Computed values

V2ZrO6F2 in P-3m1, trigonal
functional: r2SCAN+rVV10
heat of formation: -3.00 eV atom⁻¹

Rb2MgCdBr6 in P4/m
functional: an optimally tuned hybrid (PBE-based, with a spin-orbit correction)
theoretical lowest direct band gap minus fundamental band gap from the optimally tuned hybrid: 0.23 eV

TaAgNa2O4 in P2/c, monoclinic
functional: r2SCAN
modulus of elasticity in shear: 37.5 GPa
Young's modulus (Y): 96.5 GPa

AlScN2 in R-3m, rhombohedral
functional: PBEsol
mean atomic volume: 9.7 Å3/atom

WV2O8 in Cm, monoclinic
functional: r2SCAN
crystallographic density Dx: 4.81 g/cm³
energy above the convex hull of competing phases: 23 meV atom⁻¹
crystal binding energy relative to isolated atoms: 6.03 eV atom⁻¹

bcc Na
functional: r2SCAN
theoretical bandgap energy: 0.00 eV
observed: band gap 0 eV (bcc, a metal, no gap)

NaLuTe2 in R-3m
functional: PBE
theoretical minimum direct band gap: 2.38 eV

Na3BF4I2 in P2_1, monoclinic
functional: PBE
crystallographic density Dx: 3.05 g/cm³
crystal binding energy relative to isolated atoms: 3.94 eV atom⁻¹

Mg3FeF8 in Cmmm
functional: PBEsol+U
largest atomic spin magnetic moment: 3.811 μB

InI in Cmcm
functional: PBEsol
electron effective mass m*: 0.19 m_0

Nb2FeO6 in C2/m, monoclinic
functional: r2SCAN+U
crystallographic density Dx: 5.31 g/cm³

AgAuBr2Cl2 in P21/c
functional: rev-vdW-DF2
crystallographic density Dx: 5.65 g/cm³

Cr2BaO4 in Fd-3m, cubic
functional: r2SCAN+U
heat of formation: -2.40 eV atom⁻¹

PtK2As2 in Cmcm, orthorhombic
functional: r2SCAN+rVV10
highest Γ-point phonon frequency without LO–TO splitting: 290 cm^-1

Ca2AlAsO6 in Fm-3m
functional: r2SCAN+rVV10
net magnetization: 0.00 μB per atom

Pb2TeSe in Pm
functional: r2SCAN+rVV10
crystallographic density Dx: 8.02 g/cm³
energy above the convex hull of competing phases: 33 meV atom⁻¹
crystal binding energy relative to isolated atoms: 3.40 eV atom⁻¹